Simulation summary

Y4CuSe3 (space group Cmmm) was studied in r2SCAN meta-GGA, where its Y 4d orbital occupancy per atom equals 2.2, its Y 4d-band center vs. EF (occupied states) equals -2.77 eV, its Cu 3d orbital occupancy per atom equals 9.6, its Cu 3d-band center vs. EF (occupied states) equals -3.28 eV, its Se 4p orbital occupancy per atom equals 4.6 and its Se 4p-band center vs. EF (occupied states) equals -4.70 eV. Within r2SCAN+rVV10, CsK2CdCl5 (space group Immm) is found to have a Cs 5p orbital occupancy per atom of 6.0, a centre of gravity of the occupied Cs 5p states with respect to the top of the valence band of -6.19 eV, a K 3p orbital occupancy per atom of 6.0, a centre of gravity of the occupied K 3p states with respect to the top of the valence band of -11.42 eV, a Cd 4d orbital occupancy per atom of 10 and a centre of gravity of the occupied Cd 4d states with respect to the top of the valence band of -6.47 eV. Within r2SCAN meta-GGA, KHS2O7 (space group P21/c) is found to have a K 3p orbital occupancy per atom of 6.0, a centre of gravity of the occupied K 3p states with respect to the top of the valence band of -10.29 eV, a H 1s orbital occupancy per atom of 0.4, a centre of gravity of the occupied H 1s states with respect to the top of the valence band of -8.70 eV, a S 3p orbital occupancy per atom of 1.4 and a centre of gravity of the occupied S 3p states with respect to the top of the valence band of -6.34 eV. Within r2SCAN meta-GGA, LaAu2In2 (space group P4/nmm) is found to have a La 5d orbital occupancy per atom of 2.0, a La 5d-band center vs. EF (occupied states) of -2.08 eV, a La 4f orbital occupancy per atom of 0.1, a La 4f-band center vs. EF (occupied states) of -1.54 eV, an Au 5d orbital occupancy per atom of 9.6 and an Au 5d-band center vs. EF (occupied states) of -4.85 eV. Within r2SCAN+U, FeGe(BO3)2 (space group P-1) is found to have a B 2p orbital occupancy per atom of 1.0, a centre of gravity of the occupied B 2p states with respect to the top of the valence band of -6.49 eV, an O 2p orbital occupancy per atom of 5.0 and a centre of gravity of the occupied O 2p states with respect to the top of the valence band of -4.84 eV. BaCaGe2 (space group Pnma) was studied in r2SCAN meta-GGA, where its Ba 5p orbital occupancy per atom equals 6.0, its Ba 5p-band center vs. EF (occupied states) equals -13.97 eV, its Ge 4s orbital occupancy per atom equals 1.6, its Ge 4s-band center vs. EF (occupied states) equals -8.28 eV, its Ge 4p orbital occupancy per atom equals 3.5 and its Ge 4p-band center vs. EF (occupied states) equals -2.20 eV. Within r2SCAN meta-GGA, LaY5Cu4 (space group P4/mmm) is found to have a Cu 3d orbital occupancy per atom of 9.7 and a Cu 3d-band center vs. EF (occupied states) of -3.16 eV. Within r2SCAN+rVV10, K3Bi3UTe8 (space group R-3m) is found to have a K 3p orbital occupancy per atom of 6.0, a centre of gravity of the occupied K 3p states with respect to the top of the valence band of -14.06 eV, a Bi 6s orbital occupancy per atom of 2.0, a centre of gravity of the occupied Bi 6s states with respect to the top of the valence band of -10.56 eV, a Bi 6p orbital occupancy per atom of 2.5 and a U 6d orbital occupancy per atom of 2.4.